Simulation summary

In experiments on As2O5 (P212121), the bulk modulus is 78.1 GPa. orthorhombic As2O5 in P212121 was studied in r2SCAN, where its bulk modulus equals 97 GPa.

Within r2SCAN, half-Heusler MgNiSb in F-43m is found to have a bulk modulus of 93 GPa.

Within r2SCAN, cubic LaIr2 in Fd-3m is found to have a reflectance (450 nm) of 55 %, a reflectance (550 nm) of 59 %, a reflectance (633 nm) of 71 % and a reflectance (650 nm) of 72 %.

Within r2SCAN, TiVMnFe in F-43m is found to have an interband ε2 (3 eV) of 16 and an interband ε2 (5 eV) of 9.7.

Holes in Sr3P14 in P21/c was studied in HSE06+SOC, where its Seebeck coefficient at 300 K (doping 1e+18 per cm³) equals 680 μV/K, its Seebeck coefficient at 300 K (doping 1e+19 per cm³) equals 482 μV/K, its Seebeck coefficient at 300 K (doping 1e+20 per cm³) equals 287 μV/K and its Seebeck coefficient at 300 K (doping 1e+21 per cm³) equals 109 μV/K.

tetragonal Al2AsP in I-42d was studied in r2SCAN (remark: signs depend on the cell's orientation), where its piezoelectric strain coefficient (d14) equals 0.5 pC/N and its piezoelectric strain coefficient (d36) equals 0.5 pC/N.

triclinic Ba2CuMgNi2F14 in P-1 was studied in r2SCAN+U, where its net magnetic moment equals 0.05 μB per atom.

Within r2SCAN+rVV10, C11H14N2O2 in C2/c is found to have a bulk over shear modulus of 1.82, a longitudinal sound speed of 4.42 km/s, a transverse sound speed of 2.49 km/s, a mean sound speed of 2.77 km/s, a Debye temperature of 404 K and a minimum lattice thermal conductivity of 1.3 W/(m K).

cubic BaRu4P12 in Im-3 was studied in r2SCAN, where its resistivity at 300 K equals 87.0 μΩ cm.

rhombohedral Au4HgP10 in R3m was studied in r2SCAN, where its resistivity times mean free path along worst axis equals 26.2 ×10⁻¹⁶ Ω m².

tetragonal MgCdTe2 in P-4m2 (under 1.5 GPa) was studied in PET-MAD-S 1.6 (machine-learned potential), where its mean lattice thermal conductivity at 300 K equals 5.333 W/(m K), its lattice thermal conductivity across the c axis at 300 K equals 5.416 W/(m K), its lattice thermal conductivity along the c axis at 300 K equals 5.169 W/(m K) and its mean lattice thermal conductivity at 300 K with a single isotope of each element equals 5.445 W/(m K).

L10 FePd in P4/mmm (u: 2.1, j: 0.82, double counting: fixed, bands: r2scan, kelvin: 600) was studied in r2SCAN+DMFT at 600 K with U = 2.1 eV, J = 0.82 eV and a fixed double counting, paramagnetic, where its paramagnet's gap by DMFT equals 0.0 eV, its paramagnet's largest lasting local moment along one axis by DMFT equals 2.54 μB and its largest instantaneous local moment along one axis by DMFT equals 2.85 μB.

A (11-20)-oriented film of HgSnBi2 (approximately 9 Å thick, {110} in cubic notation) was studied in AM05 (remark: doubtful), where its density of states within about 0.2 eV of the Fermi level equals 0.611 states/eV per atom.

Within r2SCAN, monoclinic Ni10Ir5OsTe32 in C2 is found to have a formation energy of -0.24 eV per atom.

orthorhombic Y3MgN in Cmmm was studied in r2SCAN, where its unscreened plasma energy of free electrons equals 1.62 eV, its least unscreened plasma energy over polarisations equals 1.10 eV, its lowest plasmon equals 8.08 eV, its sunlight absorbed by an opaque piece equals 52 %, its daylight through a 10 nm film equals 30 % and its width of hyperbolic range equals 0.00 eV.

tetragonal Sr2CuCrO3S in P4/nmm (for T = 300 K) was studied in r2SCAN, where its cubic forces at classical thermal displacements percent of harmonic equals 17, its four phonon percent of heat carrying phonons scattering equals 17 and its tunnelling percent of conductivity equals 12.